We ran r2SCAN on Fe3Sn2 with platinum occupying 4 out of 12 iron sites (remark: it fails the test of stability) and found that its volume change on formation from the elements is -5.14 %, its formation energy relative to the pure elements is -0.1809 eV/atom and its formation energy relative to competing phases is 0.1325 eV/atom.
We ran r2SCAN on Cu6Sn5 with indium occupying 2 out of 10 tin sites and found that its volume change on formation from the elements is -6.12 %, its formation energy relative to the pure elements is -0.0522 eV/atom and its formation energy relative to competing phases is -0.0047 eV/atom.
We ran r2SCAN on Cu3Sn with 12/30 substitution of Cu atoms by Ni and 1/10 substitution of Sn atoms by Zn and found that its volume change on formation from the elements is -11.66 %, its formation energy relative to the pure elements is -0.0755 eV/atom and its formation energy relative to competing phases is 0.0718 eV/atom.
When Cu11Sb3 with 4/22 substitution of Cu atoms by Ni and 1/6 substitution of Sb atoms by Pb is calculated with r2SCAN (remark: it fails the test of stability), the volume change on formation from the elements is -12.6 %, the formation energy relative to the pure elements is 0.0647 eV/atom and the formation energy relative to competing phases is 0.15 eV/atom.
When AuSn with Pb on 1 of 10 Sn sites is calculated with r2SCAN, the volume change on formation from the elements is 2.25 %, the formation energy relative to the pure elements is -0.183 eV/atom and the formation energy relative to competing phases is -0.0025 eV/atom.
When CuAl with nickel occupying 4 out of 10 copper sites is calculated with r2SCAN, the volume change on formation from the elements is -2.22 %, the formation energy relative to the pure elements is -0.4074 eV/atom and the formation energy relative to competing phases is 0.0301 eV/atom.
We ran r2SCAN on Cu5Sn4 with 3/15 substitution of Cu atoms by Co and 2/12 substitution of Sn atoms by Bi and found that its volume change on formation from the elements is -9.33 %, its formation energy relative to the pure elements is 0.00304 eV/atom and its formation energy relative to competing phases is 0.041 eV/atom.
We ran r2SCAN on Au5Sn with 6/20 substitution of Au atoms by Pt and 2/4 substitution of Sn atoms by Zn (remark: it fails the test of stability) and found that its volume change on formation from the elements is -2.20 %, its formation energy relative to the pure elements is -0.104 eV/atom and its formation energy relative to competing phases is 0.12 eV/atom.
We ran r2SCAN on Ni3Al with Ag on 6 of 15 Ni sites (remark: it fails the test of stability) and found that its volume change on formation from the elements is -5.31 %, its formation energy relative to the pure elements is -0.1769 eV/atom and its formation energy relative to competing phases is 0.2011 eV/atom.
When Ni3Al with 2/15 substitution of Ni atoms by Pd and 2/5 substitution of Al atoms by Pb is calculated with r2SCAN (remark: it fails the test of stability), the volume change on formation from the elements is -9.82 %, the formation energy relative to the pure elements is -0.183 eV/atom and the formation energy relative to competing phases is 0.12 eV/atom.
When PtAl with Ag on 4 of 12 Pt sites and Ga on 6 of 12 Al sites is calculated with r2SCAN (remark: it fails the test of stability), the volume change on formation from the elements is -8.72 %, the formation energy relative to the pure elements is -0.633 eV/atom and the formation energy relative to competing phases is 0.10 eV/atom.
We ran r2SCAN on NiAl3 with Bi on 2 of 24 Al sites (remark: it fails the test of stability) and found that its volume change on formation from the elements is -4.57 %, its formation energy relative to the pure elements is -0.307 eV/atom and its formation energy relative to competing phases is 0.10 eV/atom.
When Cu2Al3 with 2/8 substitution of Cu atoms by Ni and 1/12 substitution of Al atoms by Ga is calculated with r2SCAN, the volume change on formation from the elements is 0.387 %, the formation energy relative to the pure elements is -0.316 eV/atom and the formation energy relative to competing phases is -0.0094 eV/atom.
We ran r2SCAN on Cu6Sn5 with 4/12 substitution of Cu atoms by Au and 5/10 substitution of Sn atoms by Zn and found that its volume change on formation from the elements is 1.57 %, its formation energy relative to the pure elements is -0.0745 eV/atom and its formation energy relative to competing phases is 0.051 eV/atom.
When Pt5Al3 with zinc occupying 5 out of 12 aluminum sites is calculated with r2SCAN, the volume change on formation from the elements is -5.25 %, the formation energy relative to the pure elements is -0.801 eV/atom and the formation energy relative to competing phases is -0.0016 eV/atom.
When Ni3Al4 with 7/24 substitution of Ni atoms by Fe and 13/32 substitution of Al atoms by Zn is calculated with r2SCAN (remark: it fails the test of stability), the volume change on formation from the elements is -2.19 %, the formation energy relative to the pure elements is -0.321 eV/atom and the formation energy relative to competing phases is 0.12 eV/atom.
When NiSb is calculated with r2SCAN, the volume change on formation from the elements is -18.7 %, the formation energy relative to the pure elements is -49.2 kJ/mol and the formation energy relative to competing phases is -17.4 kJ/mol.
When Ag3Sn with copper occupying 9 out of 18 silver sites is calculated with r2SCAN (remark: it fails the test of stability), the volume change on formation from the elements is -6.57 %, the formation energy relative to the pure elements is 0.0440 eV/atom and the formation energy relative to competing phases is 0.0700 eV/atom.
We ran r2SCAN on Ag9In4 with 7/36 substitution of Ag atoms by Au and 3/16 substitution of In atoms by Bi (remark: it fails the test of stability) and found that its volume change on formation from the elements is -6.13 %, its formation energy relative to the pure elements is -0.0602 eV/atom and its formation energy relative to competing phases is 0.057 eV/atom.
When CuSn with 4/10 substitution of Cu atoms by Fe and 2/10 substitution of Sn atoms by Al is calculated with r2SCAN (remark: it fails the test of stability), the volume change on formation from the elements is -1.98 %, the formation energy relative to the pure elements is 0.0606 eV/atom and the formation energy relative to competing phases is 0.1469 eV/atom.
We ran r2SCAN on Au2Al with silver occupying 5 out of 16 gold sites and found that its volume change on formation from the elements is -2.71 %, its formation energy relative to the pure elements is -0.262 eV/atom and its formation energy relative to competing phases is 0.025 eV/atom.
When Ni2Al3 with zinc occupying 3 out of 8 nickel sites is calculated with r2SCAN, the volume change on formation from the elements is 0.43 %, the formation energy relative to the pure elements is -0.3820 eV/atom and the formation energy relative to competing phases is 0.0262 eV/atom.
When PtSb2 is calculated with r2SCAN, the volume change on formation from the elements is -12.4 %, the formation energy relative to the pure elements is -153.6 kJ/mol, the formation energy relative to competing phases is -72 kJ/mol, the modulus of elasticity is 175 GPa, the bulk modulus (K) is 117 GPa and the G is 70 GPa.
When Ni3Al with 7/15 substitution of Ni atoms by Fe and 2/5 substitution of Al atoms by Sn is calculated with r2SCAN (remark: it fails the test of stability), the volume change on formation from the elements is -8.92 %, the formation energy relative to the pure elements is -0.1754 eV/atom and the formation energy relative to competing phases is 0.1150 eV/atom.
We ran r2SCAN on Au10In3 with bismuth occupying 3 out of 6 indium sites (remark: it fails the test of stability) and found that its volume change on formation from the elements is -4.88 %, its formation energy relative to the pure elements is -0.0434 eV/atom and its formation energy relative to competing phases is 0.023 eV/atom.
We ran r2SCAN on Cu10Sn3 with 10/20 substitution of Cu atoms by Ag and 3/6 substitution of Sn atoms by Zn (remark: it fails the test of stability) and found that its volume change on formation from the elements is -2.90 %, its formation energy relative to the pure elements is 0.0371 eV/atom and its formation energy relative to competing phases is 0.074 eV/atom.
We ran r2SCAN on PtSn2 and found that its volume change on formation from the elements is -3.36 %, its formation energy relative to the pure elements is -151.2 kJ/mol and its formation energy relative to competing phases is -6.9 kJ/mol.
When Cu7In3 with bismuth occupying 2 out of 12 indium sites is calculated with r2SCAN, the volume change on formation from the elements is -9.84 %, the formation energy relative to the pure elements is 0.00813 eV/atom and the formation energy relative to competing phases is 0.039 eV/atom.
When Ni13In9 with zinc occupying 4 out of 9 indium sites is calculated with r2SCAN (remark: it fails the test of stability), the volume change on formation from the elements is -10.4 %, the formation energy relative to the pure elements is -0.118 eV/atom and the formation energy relative to competing phases is 0.076 eV/atom.
When PdAl is calculated with r2SCAN, the volume change on formation from the elements is -6.68 %, the formation energy relative to the pure elements is -180.2 kJ/mol, the formation energy relative to competing phases is -19.4 kJ/mol, the modulus of elasticity is 191 GPa, the bulk modulus (K) is 165 GPa and the G is 73 GPa.
We ran r2SCAN on AuAl with cobalt occupying 1 out of 12 gold sites and found that its volume change on formation from the elements is 2.40 %, its formation energy relative to the pure elements is -0.381 eV/atom and its formation energy relative to competing phases is 0.034 eV/atom.
We ran r2SCAN on Co3Sn2 with zinc occupying 3 out of 8 tin sites (remark: it fails the test of stability) and found that its volume change on formation from the elements is -6.11 %, its formation energy relative to the pure elements is 0.0748 eV/atom and its formation energy relative to competing phases is 0.093 eV/atom.